formula & symmetry & functional & electron Frohlich coupling & electron polaron binding [meV] & electron polaron mass [m_e] & hole Frohlich coupling & hole polaron binding [meV] & hole polaron mass [m_e] \\
\hline
CaAgScS$_{3}$ & #11 & r2SCAN & 1.71 & 58 & 0.83 & 1.77 & 60 & 0.86 \\